With r2SCAN+rVV10 with HSE06 band edges, we obtain for a Mo3Ga (100) (Pm-3n) contact on alumina (01-12) (R-3c) (remark: this method failed a lab check: a barrier's change between two metals on one substrate) a Schottky barrier Φ_n of 3.47 eV and a Schottky barrier Φ_p of 4.72 eV. Calculations on Au on SiGe(001) with r2SCAN with HSE06 band edges yield a Schottky barrier Φ_n of 0.852 eV and a Schottky barrier Φ_p of 0.183 eV. With r2SCAN with HSE06 band edges, we obtain for the nickel disilicide/zinc oxide (000-1) interface (remark: this method failed its lab check) a Schottky barrier Φ_n of 0.08 eV and a Schottky barrier Φ_p of 2.42 eV. Calculations on the a-Ga0.6Pr0.4O0.91N0.39/gallium nitride interface with r2SCAN with hybrid band edges (remark: a learned potential made the glass; this method failed a lab check: barrier for electrons; 4f levels left out) yield a ΔE_c (Ga0.6Pr0.4O0.91N0.39 relative to GaN) of 0.631 eV. With r2SCAN+rVV10 with HSE06 band edges, we obtain for a nickel disilicide (111) (Fm-3m) contact on terbium phosphate (110) (I41/amd) (remark: this method failed a lab check: a barrier's change between two metals on one substrate; 4f levels left out) a Schottky barrier Φ_n of 3.10 eV and a Schottky barrier Φ_p of 4.81 eV. With r2SCAN+rVV10 with HSE06 band edges, we obtain for the nickel monoaluminide (110)–BaO-terminated barium zirconate (001) interface a Schottky barrier Φ_n of 1.60 eV. Calculations on a thorium monophosphide (100) (Fm-3m) contact on silicon (100) (Fd-3m) with r2SCAN+rVV10 with HSE06 band edges (remark: this method failed a lab check: a barrier's change between two metals on one substrate) yield a Schottky barrier Φ_n of 0.476 eV and a Schottky barrier Φ_p of 0.639 eV. With r2SCAN+rVV10 with HSE06 band edges, we obtain for an Y3Ge5 (010) (Fdd2) contact on silica (10-10) (P3221) (remark: this method failed a lab check: a barrier's change between two metals on one substrate) a Schottky barrier Φ_n of 3.01 eV and a Schottky barrier Φ_p of 4.86 eV. With r2SCAN+rVV10 with HSE06 band edges, we obtain for a Pt3Si (10-1) (C2/m) contact on barium titanate (110) (P4mm) (remark: this method failed a lab check: a barrier's change between two metals on one substrate) a Schottky barrier Φ_n of 0.123 eV and a Schottky barrier Φ_p of 3.16 eV. Calculations on the titanium aluminide/cadmium selenide (10-10) interface with r2SCAN with HSE06 band edges (remark: this method failed a lab check: a barrier's change between two contacts on one III–V crystal; this method failed a lab check: a barrier's change between two nitrides or other such compounds on Si or Ge) yield a Schottky barrier Φ_n of -0.20 eV and a Schottky barrier Φ_p of 1.61 eV. With r2SCAN with HSE06 band edges, we obtain for the vanadium phosphide/c-BN (110) interface (remark: this method failed its lab check) a Schottky barrier Φ_n of 3.07 eV and a Schottky barrier Φ_p of 2.71 eV. Calculations on Ru on CdSe(0001) with r2SCAN with HSE06 band edges (remark: this method failed a lab check: a barrier's change between two contacts on one III–V crystal; this method failed a lab check: a barrier's change between two nitrides or other such compounds on Si or Ge) yield a Schottky barrier Φ_n of -0.531 eV and a Schottky barrier Φ_p of 1.95 eV. With r2SCAN+rVV10 with HSE06 band edges, we obtain for an AuSn (0001) (P63/mmc) contact on aluminum phosphide (110) (F-43m) (remark: this method failed a lab check: a barrier's change between two metals on one substrate) a Schottky barrier Φ_n of 0.94 eV and a Schottky barrier Φ_p of 1.32 eV. Calculations on a Nb3Al2C (110) (P4132) contact on potassium tantalate (110) (Pm-3m) with r2SCAN+rVV10 with HSE06 band edges (remark: this method failed a lab check: a barrier's change between two metals on one substrate) yield a Schottky barrier Φ_n of -0.192 eV and a Schottky barrier Φ_p of 3.62 eV. Calculations on the erbium antimonide/germanium (100) interface with r2SCAN with HSE06 band edges (remark: this method failed its lab check; 4f levels left out) yield a Schottky barrier Φ_n of 0.30 eV and a Schottky barrier Φ_p of 0.35 eV. With r2SCAN+rVV10 with HSE06 band edges, we obtain for an iridium oxide (110) (P42/mnm) contact on barium sulfide (100) (Fm-3m) (remark: this method failed a lab check: a barrier's change between two metals on one substrate) a Schottky barrier Φ_n of 1.78 eV and a Schottky barrier Φ_p of 1.28 eV. Calculations on a Hf5Te4 (110) (I4/m) contact on CsAgO (110) (I4/m) with r2SCAN+rVV10 with HSE06 band edges (remark: this method failed a lab check: a barrier's change between two metals on one substrate) yield a Schottky barrier Φ_n of 0.513 eV and a Schottky barrier Φ_p of 2.22 eV. With r2SCAN+rVV10 with HSE06 band edges, we obtain for P6/mmm ThNi2(10-10) on Pm-3m CsPbF3(110), fit 2 (remark: this method failed a lab check: a barrier's change between two metals on one substrate) a Schottky barrier Φ_n of 1.84 eV and a Schottky barrier Φ_p of 0.917 eV. Calculations on Ni(111) on SiC(110) (zinc blende structure) with r2SCAN+rVV10 with HSE06 band edges yield a Schottky barrier Φ_n of 0.63 eV. As measured, Ni on SiC (4H) has a Schottky barrier for electrons of 1.6 eV (C-face, hydrogen-terminated before metallization, I-V). Calculations on an indium (101) (I4/mmm) contact on copper scandium oxide (10-10) (P63/mmc) with r2SCAN+rVV10 with HSE06 band edges (remark: this method failed a lab check: a barrier's change between two metals on one substrate) yield a Schottky barrier Φ_n of 1.59 eV and a Schottky barrier Φ_p of 2.06 eV. With r2SCAN+rVV10 with HSE06 band edges, we obtain for a cadmium (0001) (P63/mmc) contact on Ba3As2O8 (0001) (R-3m) (remark: this method failed a lab check: a barrier's change between two metals on one substrate) a Schottky barrier Φ_n of 2.68 eV and a Schottky barrier Φ_p of 3.59 eV. With r2SCAN+rVV10 with HSE06 band edges, we obtain for the zinc (0001)/1L platinum disulfide junction (remark: this method failed a lab check: a barrier's change between two contacts, against spectra) a Schottky barrier Φ_n of 0.631 eV and a Schottky barrier Φ_p of 2.019 eV. With r2SCAN+rVV10 with HSE06 band edges, we obtain for the Cu3Au (111)/1L WSi2N4 junction (remark: this method failed a lab check: a barrier's change between two contacts, against spectra) a Schottky barrier Φ_n of 1.368 eV and a Schottky barrier Φ_p of 1.326 eV. Calculations on the indium (001)/1L indium monoselenide junction with r2SCAN+rVV10 with HSE06 band edges (remark: this method failed a lab check: a barrier's change between two contacts, against spectra) yield a Schottky barrier Φ_n of 0.125 eV and a Schottky barrier Φ_p of 2.29 eV.